Simulation summary

TaCoSi2 (Pmmm) by PET-OMat-S (machine-learned potential) → cell volume V (Z = 1) 53.29 Å³
Mg2HgCdTe4 (P3m1) by PBEsol → unit-cell volume 271.6 Å³, number of formula units Z 1
Sr2Cu3O5 (Cmmm) by PBEsol → volume of the conventional unit cell 260.3 Å³, number of formula units Z 2
NaLiH2 (P4/mmm) by PBEsol → unit cell volume 44.38 Å³, number of formula units Z 1, volume per atom 11.09 Å³
TiZnSi (Cmcm) by r²SCAN+SOC → cell volume V (Z = 4) 178.9 Å³
ZrAsF (P2) by r²SCAN+rVV10 → conventional cell volume 1020 Å³, number of formula units Z 20
CsTlSnF6 (P3m1) by PBE → unit cell volume 189.3 Å³, number of formula units Z 1
ZrGe2 (I4/mmm) by PBEsol → unit cell volume 106.0 Å³, number of formula units Z 2
Sr2ZrTiO6 (P4/mmm) by LDA → cell volume V 127.3 Å³, number of formula units Z 1, volume per atom 12.73 Å³
L10 CoPt (P4/mmm) by PBE → unit cell volume (2 atoms) 26.99 Å³
Ca2Au2Mg3ZnGa2 (C2) by r²SCAN+SOC → unit cell volume (20 atoms) 414.6 Å³
Na6Mn2GaO3F7 (P3m1) by r²SCAN+U → unit cell volume 237.7 Å³, number of formula units Z 1, volume per atom 12.51 Å³
titanium dibromide (Fm-3m) by PBEsol → volume of the unit cell (Z = 4) 276.5 Å³
In2BAlSbAs3 (Cm) by MACE-MPA-0 (machine-learned potential) → unit cell volume (16 atoms) 405.7 Å³
RbCuZrSe3 (Cmcm) by r2SCAN → conventional cell volume (Z = 4) 615.4 Å³, volume per atom 25.64 Å³
HfTiSe4 (C2/m) by HSE06+D3(BJ) → conventional cell volume 264.1 Å³, number of formula units Z 2
Al4HfTiO10 (Amm2) by r2SCAN → unit-cell volume (32 atoms) 338.9 Å³
T2-MgAl2C2 by r2SCAN → volume of the unit cell 56.95 Å³, number of formula units Z 1, volume per atom 11.39 Å³
B2 CoAl (Pm-3m) by LDA → conventional cell volume 21.68 Å³, number of atoms in the cell 2, volume per atom 10.84 Å³
Cs3WF7 (P4/mbm) by r²SCAN+U → unit cell volume (Z = 2) 463.8 Å³
SnPb5S2Te4 (Cm) by PBEsol → unit cell volume (24 atoms) 731.3 Å³
Mg6Pd2Zn (P-3m1) by PBEsol → unit cell volume 158.4 Å³, number of atoms in the cell 9, volume per atom 17.60 Å³
TiSn4S5Se5 (Cm) by r²SCAN+rVV10 → unit-cell volume 725.3 Å³, number of atoms in the cell 30
LaCuZnGe2 (I-4m2) by PET-OMat-S (machine-learned potential) → cell volume V 191.2 Å³, number of formula units Z 2
WTiO4 (I-4m2) by PBEsol+U → unit cell volume 132.6 Å³, number of formula units Z 2, volume per atom 11.05 Å³
Ba2AgN (R3m) by r2SCAN → conventional cell volume (hexagonal axes, 12 atoms) 347.3 Å³
FeNiSbBr (P3m1) by PBEsol → conventional cell volume (4 atoms) 69.45 Å³
CsRbCa2Bi2 (P4mm) by MS0 → unit cell volume (6 atoms) 270.9 Å³
YCo2B2 (C2/c) by PBE → unit cell volume (Z = 4) 237.6 Å³
Cd4MgSTe4 (R3m) by PBEsol → cell volume V (hexagonal axes) 959.6 Å³, number of formula units Z 3
ZrAu4 (I4/m) by HSE06 → conventional cell volume (10 atoms) 179.5 Å³, volume per atom 17.95 Å³
KCr20S32 (Cm) by r2SCAN → volume of the conventional unit cell 2181 Å³, number of atoms in the cell 106